DFT results

monoclinic Cu3V(PO4)4 (No. 6) / DFT (r2SCAN) / Cu 3d partial density of states at the Fermi level per eV per Cu atom: 0.30 / V 3d partial density of states at the Fermi level per eV per V atom: 0.012 / P 3p partial density of states at the Fermi level per eV per P atom: 0.003 / O 2p partial density of states at the Fermi level per eV per O atom: 0.040
monoclinic Ir10Cu2Au16Be12Cd2Al3 (No. 12) / DFT (r2SCAN) / compression modulus: 174 GPa
monoclinic BaAgAuGeSe4 (No. 5) / r²SCAN+rVV10 / maximum phonon frequency: 292 cm⁻¹ / ωLO,max at Γ: 292 cm⁻¹ / average phonon frequency ⟨ω⟩: 123 cm⁻¹ / Debye temperature θD from the average phonon frequency: 236 K / largest phonon band gap: 40 cm⁻¹ / ZPE: 22.9 meV atom⁻¹
hexagonal titanium(II) oxide (No. 189) / r²SCAN+U / one-dimensional r.m.s. amplitude of vibration of titanium atoms at 298 K: 0.054 Å / one-dimensional r.m.s. amplitude of vibration of oxygen atoms at 298 K: 0.062 Å